Q: What does r²SCAN+rVV10 give for MnSbSe4 (C2/m)?
A: The depth of a free layer's highest filled level below the vacuum's is 5.31 eV, the step in the vacuum level across a free layer is 0.00 eV, the calculated excess of a free layer's band gap over the crystal's is 0.00 eV, the net moment of a free layer is 11.4 μB per nm² and the exfoliation energy is 20.0 meV/Å².